DFT results

rhombohedral Zr3Ru4Sb (R-3m, no. 166) by r²SCAN => log moment slope with log volume 4.21, hydrostatic bulk modulus 188 GPa
Hf2TiNi3PdAs4 (Pm) by r²SCAN => nearest neighbours (Ni–As) 2.34 Å, nearest neighbours (Pd–As) 2.49 Å, nearest neighbours (Ti–As) 2.50 Å, nearest neighbours (Hf–As) 2.71 Å
rhombohedral BiAlO3 (R3c) by r²SCAN => elastic constant C33 247.6 GPa, elastic constant C44 61.74 GPa, Poisson's ratio (Hill average) 0.266, longitudinal speed of sound in a polycrystal 5.344 km/s, transverse speed of sound in a polycrystal 3.019 km/s, elastic Debye temperature 448.4 K
orthorhombic CHCl3 (Pnma, no. 62) by r2SCAN+rVV10 => mean electron effective mass 1.50 m_e
LaMgSn6 (P4/mmm) by r²SCAN => electrons per atom (filled shells, La 5d) 2.4, band centre from the Fermi level (filled shells, La 5d) -2.76 eV, electrons per atom (filled shells, La 4f) 0.2, band centre from the Fermi level (filled shells, La 4f) -1.37 eV, electrons per atom (filled shells, Sn 5s) 1.6, band centre from the Fermi level (filled shells, Sn 5s) -6.89 eV
tetragonal Fe2AlSi (P4/mmm, no. 123) by r²SCAN => field gradient Vzz (Si) -0.85 ×10²¹ V/m², field gradient's asymmetry (Si) 0.00
BaBi2O5 (Cmcm) by r2SCAN + spin-orbit coupling (remark: The undoped crystal's own electrons and holes change the coefficient by 10 μV/K or more up to 10²⁰ per cm³ at 300 K, up to 10²¹ at 600 K and up to 10²¹ at 900 K, and the second set's often at heavier doping and lower temperature too. Those values, of which some even have their sign reversed, hang on the overlap, and on giving electrons and holes the same relaxation time. r2SCAN can close a real gap. HSE06 gives these bands no gap) => undoped Seebeck coefficient (c, 300 K) -8 μV/K, undoped Seebeck coefficient (c, 600 K) -21 μV/K, undoped Seebeck coefficient (c, 900 K) -17 μV/K
AgGaTe2 (I-42d), Ni substituting for Ag, 1 in 8 by LDA (remark: doubtful: it includes the strain energy of another functional's geometry) => substitution energy 0.8 eV
EuMn2GeN (Cmcm) by r²SCAN => electrons per atom (filled shells, Ge 4s) 1.4, band centre from the Fermi level (filled shells, Ge 4s) -9.12 eV, electrons per atom (filled shells, Ge 4p) 3.3, band centre from the Fermi level (filled shells, Ge 4p) -2.93 eV, electrons per atom (filled shells, N 2p) 4.2, band centre from the Fermi level (filled shells, N 2p) -3.62 eV
orthorhombic BaSrPdAg (Amm2, no. 38) by r²SCAN => electron-phonon coupling constant λ 0.184, electrons' mean free path at 300 K 12.99 nm
tetragonal CsI2 (I4/mmm, no. 139) by r2SCAN+rVV10 => electron density of states mass 1.8 m_e, effective density of conduction states at 300 K 6.2e+19 per cm³, distance to the next conduction band 2.06 eV, hole mass 0.80 m_e, hole density of states mass 4.1 m_e, effective density of valence states at 300 K 2e+20 per cm³
orthorhombic Cu2BiScSe4 (Pmm2, no. 25) by ωB97X (remark: doubtful: it includes the strain energy of another functional's geometry) => energy relative to the I-42m order -2.050 meV/atom